Computed values

tetragonal Ca4PbTe5 (I4/mmm, tetragonal)
functional: PBEsol
unit cell volume (Z = 2): 634.7 Å³

Cs2SnBr3I3 (R3m)
functional: SevenNet-l3i5 (machine-learned potential)
unit cell volume (hexagonal axes): 1194 Å³
number of atoms in the cell: 27

antifluorite Li2Se (Fm-3m, cubic)
functional: MS2
cell volume: 212.4 Å³
number of formula units Z: 4

rhombohedral MgZnTe2 (R3m, rhombohedral)
functional: r2SCAN+rVV10
unit-cell volume (hexagonal axes): 368.5 Å³
number of formula units Z: 3

NbN (Cmcm)
functional: MS0
unit cell volume: 86.12 Å³
number of formula units Z: 4

beta-cristobalite SiO2 (I-42d)
functional: MACE-MPA-0+D3(BJ) (machine-learned potential)
volume of the conventional unit cell: 178.1 Å³
number of formula units Z: 4
volume per atom: 14.84 Å³

tetragonal RaGdCuO2(BO3) (P4bm, tetragonal)
functional: r2SCAN
conventional cell volume: 230.8 Å³
number of formula units Z: 2
volume per atom: 12.82 Å³

monoclinic S2As2O9 (P2_1/c, monoclinic)
functional: r2SCAN+D3(BJ)
unit-cell volume (52 atoms): 717.3 Å³